- WTi2VO8 in Cmmm: optPBE-vdW (remark: not the ground state) magnetic moment 0.24 μB/atom
- monoclinic AlCl8Cu2Ga in C2, no. 5: PET-OMat-S (machine-learned potential) Hill-averaged shear modulus GH 5.21 GPa, Young's modulus (Voigt–Reuss–Hill average) 12.25 GPa, highest Γ-point phonon frequency of the simulation cell 471.7 cm^-1, alloy formation enthalpy from the I-4 parent compounds CuGaCl4 and CuAlCl4 0.004 meV per atom, Poisson's ratio (Voigt–Reuss–Hill average) 0.175, longitudinal sound velocity vl (polycrystalline) 2.282 km s⁻¹
- cubic NaORb in F-43m, no. 216: PBEsol (remark: without LO-TO splitting) highest optical phonon frequency at Γ 225 cm^-1
- orthorhombic Ge6Ni23Se4 in C222, no. 21: r2SCAN+rVV10 formation energy -0.27 eV per atom